DFT results

Crystal & Space group & Functional & Magnetic moment [μB per formula unit] \\
\hline
MgAl10O16 & #160 & DFT-r2SCAN & 0.00 \\
FeTeSe & #10 & DFT-r2SCAN & 0.11 \\
rock-salt PdH & - & DFT-r2SCAN & 0.00 \\
BaBiTeO6 & #149 & DFT-r2SCAN & 0.9 \\